We ran PBEsol+DMFT at 600 K with a fixed double counting, paramagnetic on AlCMn₂ (P6₃/mmc, no. 194) (double counting: fixed, bands: pbesol, kelvin: 600) and found that its paramagnet's gap by DMFT is 0.0 eV, its mass enhancement by DMFT is 3.85, its electronic heat capacity coefficient γ by DMFT, per formula unit is 103.9 mJ/(mol K²), its lasting local moment by DMFT is 1.53 μB and its instantaneous local moment by DMFT is 2.39 μB.
We ran r²SCAN on EuO₆PdSb (P3̄1c, no. 163) and found that its effective density of valence states at 300 K is 2.1e+20 per cm³, its distance to the next valence band of its spin is 0.00 eV and its distance to the valence top of the other spin is 0.18 eV.
When AgI (P63mc) is calculated with r2SCAN shifted to the HSE06 gap + spin-orbit coupling, the calculated onset above band gap is 0.11 eV, the onset of direct absorption at 10 per μm is 3.71 eV, the direct absorption at 589 nm is 0.00 per μm and the efficiency of an ideal solar cell 0.5 μm thick by direct absorption is 14.9 %.
We ran r²SCAN on Ba₂CdGa₇ (P4̄m2, no. 115) and found that its states at the Fermi level is 0.31 per eV per atom.
We ran r²SCAN on GeO₈SiSr₄ (Cmmm, no. 65) and found that its volume is 12.5 Å³ per atom.
When BaSiF₆(112̄0)/CuAlS₂(101) is calculated with r2SCAN+rVV10, the work of separation is 0.393 J/m², the shortest distance across is 1.80 Å and the interface dipole is -1.31 eV.
We ran r2SCAN+rVV10 on Cs2CaPuI6 (Fm-3m) and found that its electron density of states mass is 0.54 m_e, its effective density of conduction states at 300 K is 9.9e+18 per cm³, its distance to the next conduction band of its spin is 0.00 eV, its distance to the conduction bottom of the other spin is 0.41 eV, its hole mass is 35 m_e and its hole density of states mass is 11 m_e.
We ran r²SCAN on BaCr2SnS5 (C2/m) and found that its largest atomic moment is 2.73 μB, its magnetisation is 0.00 T and its lead of parallel spins over the best other order is -2 meV per magnetic atom.
We ran r²SCAN on a (130) slab of SrY₂O₄ (strontium yttrium oxide) (Cmcm, no. 63) (top layer SrO, then 2 O) and found that its outer atoms move out from slab middle (Sr) is -0.09 Å and its outer atoms move out from slab middle (O) is 0.02 Å.
We ran HSE06 on Al₃Au₂GaMn₂Rh₄Ti₄ (Fmm2, no. 42) (ε = +3% along [010], all other strain components zero) and found that its calculated band gap is 0.00 eV.
We ran r²SCAN on Tl3PO4 (P63) (at 300 K) and found that its frequency below which heat is carried (50%) is 18 cm-1.
When AlCoNi₁₄ (Amm2, no. 38) is calculated with r2SCAN + spin-orbit coupling, the magnetic anisotropy energy is 0.0009 meV per magnetic atom and the spin magnetisation is 0.73 T.
We ran r2SCAN+rVV10 on La₃Ni₂Si₃ (Cmcm, no. 63) and found that its density of states within about 0.4 eV of the Fermi level is 0.624 states/eV per atom.
When Ba₂GeO₄ (barium orthogermanate) (P2₁/c, no. 14) is calculated with r²SCAN, the mean on site force constant (Ba) is 98 N/m, the mean on site force constant (Ge) is 589 N/m and the mean on site force constant (O) is 189 N/m.
We ran r2SCAN+U on FeNi₂O₆Sn (R3, no. 146) and found that its log moment slope with log volume is 0.37 and its hydrostatic bulk modulus is 194 GPa.
We ran r²SCAN on Cu₂HfSe₄Tl₂ (C2/m, no. 12) and found that its calculated band gap is 0.42 eV.